Computed values

## orthorhombic MnNiP2 (Pmn2_1)
DFT (r2SCAN) results
nearest neighbours (Mn–P): 2.26 Å
nearest neighbours (Ni–P): 2.27 Å

## trigonal H6KNaPt (P312)
DFT (r2SCAN) results
nearest neighbours (Pt–H): 1.63 Å
nearest neighbours (Na–H): 2.28 Å
nearest neighbours (K–H): 2.64 Å